Compound  Space group  Method  Result
Ti5Na4O12  #12  r²SCAN shifted to the HSE06 gap  refractive index at 589 nm (at 32° from c) 1.99; refractive index at 589 nm (at 27° from a) 2.09; refractive index at 589 nm (along b) 2.17
CaSn4Se6  P1  r²SCAN+rVV10 shifted to the HSE06 gap  refractive index at 589 nm (at 27° from c) 2.98; refractive index at 589 nm (at 10° from a) 3.79; refractive index at 589 nm (at 18° from b) 3.97